## Y2Hf4C3N3 (P2/m), 1 + 1 superlattice
DFT-r2SCAN results
mean N–neighbor distance (6 nearest neighbors): 2.352 Å
mean C–neighbor distance (6 nearest neighbors): 2.351 Å